iron thioindate [I4̄, #82] by PBEsol (remark: another spin order may be lower) → net magnetisation 4.00 μB per formula unit
Rb3GeTe3 [C2/m] by PBE → net magnetisation 0.00 μB per formula unit
FeIn [Cmmm, #65] by HSE06 (remark: another spin order may be lower) → net magnetisation 2.63 μB per formula unit
Sr₇La [Fm3̄m, #225] by r2SCAN → net magnetisation 2.28 μB per formula unit
Ba2Ru3O10 [C2/m] by r2SCAN → net magnetisation 0.00 μB per formula unit
Ba₂XeO₆ [Fm3̄m, #225] by PBE → net magnetisation 0.00 μB per formula unit
LaNiP [P6₃/mmc, #194] by PBE → net magnetisation 0.00 μB per formula unit
Hf₃Ge [P4₂/n, #86] by r2SCAN → net magnetisation 0.00 μB per formula unit
Cu₂ZnSiTe₄ [Pc, #7] by r2SCAN → net magnetisation 0.00 μB per formula unit
KScV₃O₅ [R3m, #160] by r²SCAN+U (remark: the magnetic order is undecided) → net magnetisation 2.49 μB per formula unit
VFeCoGa [F4̄3m, #216] by PBEsol+SOC (remark: other calculations of this phase find no net moment) → net magnetisation 0.97 μB per formula unit
Na2MnBr2Cl2 [Pmm2] by HLE16 (remark: another spin order may be lower) → net magnetisation 5.00 μB per formula unit
Co₅Pt₄ [I4/mmm, #139] by MS-B86bl → net magnetisation 11.28 μB per formula unit
CoSi₃P₃ [P2₁, #4] by r2SCAN → net magnetisation 0.00 μB per formula unit
RbTlPdI4 [P4/mmm] by vdW-DF-cx → net magnetisation 0.00 μB per formula unit
La5YMo2O12 [P1] by r2SCAN (remark: not the ground state) → net magnetisation 6.0 μB per formula unit